Calculated properties

VMnNaF6 [P42nm] by PBEsol -> unit cell volume 230.7 Å³, number of atoms in the cell 18
Al6Fe [Cmcm] by r²SCAN -> unit cell volume 409.1 Å³, number of atoms in the cell 28, volume per atom 14.61 Å³
BaAgTlCl6 [P312] by r2SCAN+rVV10 -> unit cell volume 267.0 Å³, number of formula units Z 1
cubic spinel cadmium indate by r²SCAN -> volume of the unit cell (Z = 8) 778.9 Å³, volume per atom 13.91 Å³
Al8ZnNi10Hf [I4/m] by r²SCAN -> conventional cell volume 486.8 Å³, number of formula units Z 2
ZnCuYLa [F-43m] by PET-OMat-S (machine-learned potential) -> cell volume 381.6 Å³, number of atoms in the cell 16
Ti4As3 [I-43d] by PBE -> cell volume V 454.4 Å³, number of formula units Z 4, volume per atom 16.23 Å³
Sn2Ge5Si [Aem2] by PBEsol -> unit cell volume 804.6 Å³, number of formula units Z 4, volume per atom 25.14 Å³
Tl3YI6 [C2] by r2SCAN+rVV10 -> volume of the unit cell (20 atoms) 884.6 Å³
SnPb3Te4 [Cmmm] by PBEsol -> unit cell volume 525.8 Å³, number of atoms in the cell 16
AuPd3YB [P6/mmm] by r²SCAN -> volume of the unit cell 195.6 Å³, number of formula units Z 2
Pt5Pd5Rh2 [C2/m] by r²SCAN -> cell volume (Z = 2) 359.0 Å³
In2ScYN4 [R3m] by r²SCAN -> unit cell volume (hexagonal axes, 48 atoms) 617.0 Å³
SnZn2La8 [C2/m] by r²SCAN -> cell volume V 693.7 Å³, number of formula units Z 2
Ti2GaSb3 [P-4m2] by OFR2 -> cell volume (6 atoms) 119.5 Å³, volume per atom 19.91 Å³
In8CuAg3 [C222] by r²SCAN -> cell volume 520.7 Å³, number of atoms in the cell 24